First-principles data

Ti3O3N2 [Cmcm], Al on Ti's site, site 4c at 0 0.2 0.25 by r2SCAN with HSE06 band edges (remark: further charges may be stable) → no. of unpaired e⁻ (charge 0) 1, no. of unpaired e⁻ (charge -1) 0.00
cubic double perovskite barium magnesium tungstate, N_O center by r2SCAN with HSE06 band edges → no. of unpaired e⁻ (charge +3) 0.00, no. of unpaired e⁻ (charge +2) 1, no. of unpaired e⁻ (charge +1) 2, no. of unpaired e⁻ (charge 0) 1, no. of unpaired e⁻ (charge -1) 0.00
BaBi2O6 [P-31m], Sn on Bi's site by r2SCAN with HSE06 band edges → no. of unpaired e⁻ (charge +2) 1, no. of unpaired e⁻ (charge 0) 1, no. of unpaired e⁻ (charge -1) 0.00
monoclinic palladous sulfate (PdSO4) [C2/c], H_i center by r2SCAN with HSE06 band edges → no. of unpaired e⁻ (charge +1) 0.00, no. of unpaired e⁻ (charge 0) 1, no. of unpaired e⁻ (charge -1) 0.00
Y2(CN2)3 [C2/m], N vacancy, site 4i at 0.31 0 0.67 by r2SCAN with HSE06 band edges (remark: further charges may be stable) → no. of unpaired e⁻ (charge +1) 0.00, no. of unpaired e⁻ (charge 0) 1
cubic calcium difluoride (CaF2) [Fm-3m], Y_Ca center by r2SCAN with HSE06 band edges (remark: further charges may be stable) → no. of unpaired e⁻ (charge +1) 0.00, no. of unpaired e⁻ (charge 0) 1
wurtzite zinc monoxide [P6_3mc], V_Zn center by r2SCAN with HSE06 band edges (remark: further charges may be stable) → no. of unpaired e⁻ (charge -1) 1, no. of unpaired e⁻ (charge -2) 0.00
AgCuInGaTe4 [I-4], V on Cu's site by r2SCAN+rVV10 with HSE06 band edges → no. of unpaired e⁻ (charge +2) 2, no. of unpaired e⁻ (charge +1) 3, no. of unpaired e⁻ (charge 0) 4
loellingite iron diarsenide, V_Fe center by r2SCAN with HSE06 band edges → no. of unpaired e⁻ (charge +1) 1, no. of unpaired e⁻ (charge -1) 1
rhombohedral SrNiF6 (strontium nickel fluoride) [R-3m], Y_Sr center by r2SCAN with HSE06 band edges (remark: further charges may be stable) → no. of unpaired e⁻ (charge +1) 0.00, no. of unpaired e⁻ (charge 0) 1
Li5ReO6 [C2/m], Mg on Li's site, site 4g at 0 0.32 0 by r2SCAN with HSE06 band edges (remark: further charges may be stable; Its formation energy is below zero at every Fermi level, so either the crystal takes up this defect in bulk, or a competing phase that would limit it isn't listed) → no. of unpaired e⁻ (charge +1) 0.00, no. of unpaired e⁻ (charge 0) 1
spinel Y2MgSe4, Fe_Mg center by r2SCAN+rVV10 with HSE06 band edges → no. of unpaired e⁻ (charge +1) 5, no. of unpaired e⁻ (charge 0) 4
Mg2GeO4 [Imma], Sb on Ge's site by r2SCAN with HSE06 band edges (remark: further charges may be stable) → no. of unpaired e⁻ (charge +1) 0.00, no. of unpaired e⁻ (charge 0) 1
MgGa2Se2S2 [R-3m], F on S's site by r2SCAN+rVV10 with HSE06 band edges → no. of unpaired e⁻ (charge +1) 0.00, no. of unpaired e⁻ (charge 0) 1, no. of unpaired e⁻ (charge -1) 0.00
cubic ordered Mg0.25Hg0.75Te [P-43m], Te_Hg center by r2SCAN+rVV10 with HSE06 band edges → no. of unpaired e⁻ (charge +2) 0.00, no. of unpaired e⁻ (charge +1) 1, no. of unpaired e⁻ (charge 0) 0.00
LiAuF4 [C2/c], Au on Li's site by r2SCAN with HSE06 band edges (remark: further charges may be stable) → no. of unpaired e⁻ (charge +2) 2, no. of unpaired e⁻ (charge +1) 1, no. of unpaired e⁻ (charge 0) 0.00
tialite (dialuminium titanium pentaoxide), Si_Al center by r2SCAN with HSE06 band edges (remark: further charges may be stable) → no. of unpaired e⁻ (charge +1) 0.00, no. of unpaired e⁻ (charge 0) 1
tetragonal CsLiHgTe2 (cesium lithium mercury telluride) [I-4m2], Ag_Hg center by r2SCAN+rVV10 with HSE06 band edges (remark: further charges may be stable) → no. of unpaired e⁻ (charge 0) 1, no. of unpaired e⁻ (charge -1) 0.00
AcSF [P4/nmm], Mg on Ac's site by r2SCAN with HSE06 band edges (remark: further charges may be stable) → no. of unpaired e⁻ (charge 0) 1, no. of unpaired e⁻ (charge -1) 0.00
O1-nickel(IV) oxide, C_O center by r2SCAN+rVV10 with HSE06 band edges (remark: further charges may be stable) → no. of unpaired e⁻ (charge 0) 0.00, no. of unpaired e⁻ (charge -1) 1
orthorhombic RbCu2VS4 (rubidium copper vanadium sulfide) [Ama2], Ba_Rb center by r2SCAN with HSE06 band edges (remark: further charges may be stable) → no. of unpaired e⁻ (charge +1) 0.00, no. of unpaired e⁻ (charge 0) 1
tetragonal BeCdSi2P4 [I-4], V_Be center by r2SCAN with HSE06 band edges (remark: further charges may be stable) → no. of unpaired e⁻ (charge +2) 0.00, no. of unpaired e⁻ (charge +1) 1, no. of unpaired e⁻ (charge -1) 1, no. of unpaired e⁻ (charge -2) 0.00
In3GaP4 [P-43m], V on Ga's site by r2SCAN with HSE06 band edges → no. of unpaired e⁻ (charge +1) 1, no. of unpaired e⁻ (charge 0) 2, no. of unpaired e⁻ (charge -1) 3
orthorhombic SbO(AsO4) [P2_12_12_1], F_O center, 4a position with (x, y, z) = (0.08, 0.82, 0.03) by r2SCAN with HSE06 band edges (remark: further charges may be stable) → no. of unpaired e⁻ (charge +1) 0.00, no. of unpaired e⁻ (charge 0) 1
cubic yttrium tetrahydroborate (Y(BH4)3) [Fm-3c], V_H center by r2SCAN with HSE06 band edges → no. of unpaired e⁻ (charge +1) 0.00, no. of unpaired e⁻ (charge 0) 1, no. of unpaired e⁻ (charge -1) 0.00
orthorhombic LaInS3 (lanthanum indium sulfide) [Pnma], In_S center, direct coordinates 0.35 0.25 0.51, Wyckoff symbol 4c by r2SCAN with HSE06 band edges (remark: further charges may be stable) → no. of unpaired e⁻ (charge +3) 0.00, no. of unpaired e⁻ (charge +2) 1, no. of unpaired e⁻ (charge 0) 1, no. of unpaired e⁻ (charge -1) 0.00
orthorhombic Ba2Nb2O7 (barium niobium oxide) [Cmc2_1], F_O center, 4a position with (x, y, z) = (0, 0.3, 0.21) by r2SCAN with HSE06 band edges → no. of unpaired e⁻ (charge +1) 0.00, no. of unpaired e⁻ (charge 0) 1
trigonal TlPt2Se3 (thallium platinum selenide) [P-3m1], F_Se center by r2SCAN with HSE06 band edges → no. of unpaired e⁻ (charge +1) 0.00, no. of unpaired e⁻ (charge 0) 1, no. of unpaired e⁻ (charge -1) 0.00
hexagonal lanthanum carbonate fluoride (La(CO3)F) [P-62m], V_F center, 1a position with (x, y, z) = (0, 0, 0) by r2SCAN with HSE06 band edges (remark: The perfect crystal gains by a distortion that a defect or a carrier set off in another calculation, so it is probably unstable at 0 K, and these numbers are for the undistorted form; From another starting structure this defect rearranged the whole cell, so a lower form exists, its energies are upper limits, and its levels may be wrong) → no. of unpaired e⁻ (charge +1) 0.00, no. of unpaired e⁻ (charge 0) 1, no. of unpaired e⁻ (charge -1) 0.00
cubic Tb3Cu3Sb4 (terbium copper antimonide) [I-43d], V_Sb center by r2SCAN with HSE06 band edges → no. of unpaired e⁻ (charge +1) 0.00, no. of unpaired e⁻ (charge 0) 1, no. of unpaired e⁻ (charge -1) 0.00
Ba3In2P4 [C2/c], P vacancy, site 8f at 0.16 0.09 0.57 by r2SCAN+rVV10 with HSE06 band edges → no. of unpaired e⁻ (charge +3) 0.00, no. of unpaired e⁻ (charge +2) 1, no. of unpaired e⁻ (charge +1) 0.00, no. of unpaired e⁻ (charge 0) 1, no. of unpaired e⁻ (charge -1) 0.00
phenacite-type trigermanium tetranitride, Ge_N center, Wyck. 6h, x/a = 0.33, y/b = 0.3, z/c = 0.25 by r2SCAN with HSE06 band edges (remark: further charges may be stable) → no. of unpaired e⁻ (charge +3) 0.00, no. of unpaired e⁻ (charge +2) 1, no. of unpaired e⁻ (charge +1) 0.00, no. of unpaired e⁻ (charge 0) 1, no. of unpaired e⁻ (charge -1) 0.00